{"formula": "tetragonal Os2LaSi2", "sg": "I4/mmm", "xc": "r²SCAN", "volume of the unit cell [Å³]": 179.3, "number of formula units Z": 2}
{"formula": "hexagonal Ga2Ca", "sg": "P63/mmc", "xc": "GGA-PBEsol", "unit cell volume [Å³]": 123.9, "number of formula units Z": 2}